SCAN+rVV10 run on InVO4 [I41/a], on the lattice of ScVO4 (remark: doubtful) finished: directionally averaged hole effective mass (harmonic mean) = 1.917 m_e
r2SCAN run on Na2CdBr4 [Cmmm], -1.5% uniaxial strain along [001] (remark: doubtful) finished: directionally averaged hole effective mass (harmonic mean) = 1.741 m_e
PBEsol run on SrMg2SbBi [P3m1] finished: directionally averaged hole effective mass (harmonic mean) = 0.158 m_e, isotropic shear modulus μ (Hill approximation) = 25.21 GPa, VRH Young's modulus = 62.10 GPa, c11 = 74.71 GPa, c12 = 24.67 GPa
TASK run on GaAl4AsSb4 [Imm2], P = 3 GPa finished: directionally averaged hole effective mass (harmonic mean) = 0.231 m_e
r2SCAN+D3(BJ) run on Na2PdS2 [Immm] finished: directionally averaged hole effective mass (harmonic mean) = 1.168 m_e
mTASK run on Mg5TeSe4 [Immm], -1% biaxial strain in the (100) plane (remark: doubtful) finished: directionally averaged hole effective mass (harmonic mean) = 0.480 m_e
r2SCAN run on In2Al3P5 [R3m], +1.5% biaxial strain in the (10-10) plane, other dimensions held finished: directionally averaged hole effective mass (harmonic mean) = 0.338 m_e, elastic strain energy = 5.948 meV atom⁻¹, average in-plane normal stress (+ tensile, − compressive) = 2.759 GPa
mBEEF run on BaSrTl2I6 [R3] finished: directionally averaged hole effective mass (harmonic mean) = 1.156 m_e, median optical excitation energy = 6.490 eV
r2SCAN run on BaOsF6 [R-3m] (remark: doubtful) finished: directionally averaged hole effective mass (harmonic mean) = 8.005 m_e
r2SCAN run on Al4P2AsSb [Amm2] finished: directionally averaged hole effective mass (harmonic mean) = 0.275 m_e
r2SCAN run on BeZnPbTe3 [Cc] finished: directionally averaged hole effective mass (harmonic mean) = 0.525 m_e
HLE16 run on MgCd3S2Te2 [Amm2] (remark: doubtful) finished: directionally averaged hole effective mass (harmonic mean) = 0.514 m_e